non-crystalline Si0.935N0.065:H (23 at.% H, 2.150 g/cc) by r2SCAN+rVV10 (remark: a learned potential made the glass) → vibrational entropy at 300 K 2.00 k_B per atom, zero-point vibrational energy 98.4 meV atom⁻¹
FeMn5 (P4/mmm, tetragonal), cell parameters taken from FeNi5 by PBEsol+DMFT → electronic specific-heat coefficient γ 44.430 mJ/(mol K²)
BBeGaO4 (I-4, tetragonal) by r2SCAN, quasi-harmonic to first order, at constant pressure, with the electrons' part, if any → r2SCAN-calculated heat capacity Cp at 300 K 100.1 J/(mol K)
Ca6Ga2Ru (P-62m, hexagonal) by r²SCAN → energy above the convex hull 98 meV atom⁻¹, E_coh 2.91 eV/atom, total DOS at the Fermi energy 0.54 per eV per atom, unenhanced Sommerfeld coefficient γ 11.52 mJ/(mol K²), theoretical density 3.18 g/cm^3
NbPt6Ti (P4/mmm, tetragonal), cell parameters taken from NbCrPt6 by PBEsol+DMFT → electronic specific-heat coefficient γ 23.496 mJ/(mol K²)
BaCa4Zn5 (P4/mmm, tetragonal) by r²SCAN → energy above the convex hull 43 meV atom⁻¹, E_coh 1.98 eV/atom, total DOS at the Fermi energy 0.62 per eV per atom, unenhanced Sommerfeld coefficient γ 14.5 mJ/(mol K²), theoretical density 3.98 g/cm^3
CFeGeSc2 (P4/mmm, tetragonal) by r²SCAN → energy above the convex hull 28 meV atom⁻¹, E_coh 5.44 eV/atom, total DOS at the Fermi energy 0.30 per eV per atom, unenhanced Sommerfeld coefficient γ 3.50 mJ/(mol K²), theoretical density 4.95 g/cm^3
CCo2FeSc (P4/mmm, tetragonal) by PBEsol+DMFT → electronic specific-heat coefficient γ 18.895 mJ/(mol K²)
NTa (P-62m, hexagonal) by a learned potential, harmonic, on a structure that the potential relaxed and DFT didn't → upper-to-lower edge frequency ratio of the lowest phonon band gap (machine-learning potential, 1 if no gap) 2.2, MLIP zero-point energy E_ZPE 75.4 meV atom⁻¹, vibrational entropy at 298 K from a machine-learning potential 35.8 J/(mol K); vs lab value: NTa (phase not stated): standard entropy = 42.677 J/(mol K) (298 K)
Sb2Ti (I4/mcm, tetragonal), element: Sb by r2SCAN+rVV10, harmonic → r2SCAN first phonon gap ω_top/ω_bottom (no gap = 1) 1, zero-point energy (r2SCAN) 29.1 meV atom⁻¹, entropy of lattice vibrations at 298 K at the r2SCAN level 105.0 J/(mol K), centroid of the Sb-projected phonon DOS calculated with r2SCAN 121 cm⁻¹, Sb-sublattice mean force constant at the r2SCAN level 117 N/m, RMS displacement of Sb along one axis at 0 K (r2SCAN) 0.0359 angstrom
Ge3NiY (Cmmm, orthorhombic) by r²SCAN → phonon contribution to the entropy (T = 50 K) 15.5 J/(mol K), phonon contribution to the entropy (T = 100 K) 55.5 J/(mol K), phonon contribution to the entropy (T = 200 K) 121.5 J/(mol K), phonon contribution to the entropy (T = 298 K) 167.0 J/(mol K), phonon contribution to the entropy (T = 600 K) 251.0 J/(mol K), phonon contribution to the entropy (T = 1000 K) 314.0 J/(mol K)
C2NV3 (Immm, orthorhombic), ε_biax = +0.5% in the (001) plane by PBEsol+DMFT → electronic specific-heat coefficient γ 11.898 mJ/(mol K²)
Co3AgCu2 (Pm) by PBEsol+DMFT → electronic specific-heat coefficient γ 169.80 mJ/(mol K²)
RuSb2Y6 (P-62m, hexagonal) by r2SCAN+rVV10 → energy above the convex hull 8 meV atom⁻¹, E_coh 5.04 eV/atom, total DOS at the Fermi energy 0.54 per eV per atom, unenhanced Sommerfeld coefficient γ 11.52 mJ/(mol K²), theoretical density 5.99 g/cm^3, formation energy per atom including spin-orbit coupling -0.782 eV/atom
GeInNi (F-43m, cubic), (110)-oriented surface, 4.2-Å-thick slab by PBEsol+DMFT → electronic specific-heat coefficient γ 4.461 mJ/(mol K²)
Ni2SnZr2 (Cmmm, orthorhombic) by PBEsol+DMFT → electronic specific-heat coefficient γ 7.480 mJ/(mol K²)
TaNi4Pd (F-43m) by r²SCAN → energy above the convex hull 0.0 meV atom⁻¹, E_coh 5.42 eV/atom, total DOS at the Fermi energy 0.52 per eV per atom, unenhanced Sommerfeld coefficient γ 7.38 mJ/(mol K²), theoretical density 11.98 g/cm^3, formation energy per atom including spin-orbit coupling -0.305 eV/atom
InNb4Rh5 (P4/mmm, tetragonal) by r²SCAN → energy above the convex hull 23 meV atom⁻¹, E_coh 5.99 eV/atom, total DOS at the Fermi energy 0.71 per eV per atom, unenhanced Sommerfeld coefficient γ 16.8 mJ/(mol K²), theoretical density 10.51 g/cm^3
As5Ca8S (I-4, tetragonal) by r2SCAN+rVV10 → energy above the convex hull 28 meV atom⁻¹, E_coh 4.09 eV/atom, total DOS at the Fermi energy 0.47 per eV per atom, unenhanced Sommerfeld coefficient γ 15.4 mJ/(mol K²), theoretical density 3.50 g/cm^3
Fe3Ni (P63/mmc, hexagonal), under an applied pressure of 8 GPa by PBEsol+DMFT → electronic specific-heat coefficient γ 38.732 mJ/(mol K²)
LiO2Ti (I41/amd, tetragonal) by PBEsol, harmonic → upper bound over lower bound of the lowest phononic bandgap from DFT-PBEsol (taken as 1 without a gap) 1.06, ZPE (PBEsol) 72.8 meV atom⁻¹, PBEsol vibrational entropy S_vib at 298 K 56.8 J/(mol K), volumetric heat capacity at 298 K (PBEsol, harmonic approximation) 3.62 MJ/(m³·K)
Mg4ZnSn3 (P4/mmm) by r²SCAN → energy above the convex hull 138 meV atom⁻¹, E_coh 2.33 eV/atom, total DOS at the Fermi energy 0.36 per eV per atom, unenhanced Sommerfeld coefficient γ 6.88 mJ/(mol K²), theoretical density 4.89 g/cm^3, formation energy per atom including spin-orbit coupling -0.062 eV/atom
Al5InSb6 (C222, orthorhombic) by GGA-PBEsol → lowest zone-center optical phonon frequency (negative if imaginary) 46.67 cm⁻¹, average linear CTE at 300 K 3.962 10⁻⁶/K, thermodynamic Grüneisen parameter γth at 300 K 0.486, heat capacity Cp at 300 K 276.8 J/(mol K), S(298.15 K) 420.5 J/(mol K)
Mg4Al3Cr4SbS16 (P2/m), element: Sb by r2SCAN, harmonic → r2SCAN first phonon gap ω_top/ω_bottom (no gap = 1) 1, zero-point energy (r2SCAN) 46.7 meV atom⁻¹, entropy of lattice vibrations at 298 K at the r2SCAN level 672 J/(mol K), centroid of the Sb-projected phonon DOS calculated with r2SCAN 123 cm⁻¹, Sb-sublattice mean force constant at the r2SCAN level 143 N/m, RMS displacement of Sb along one axis at 0 K (r2SCAN) 0.0382 angstrom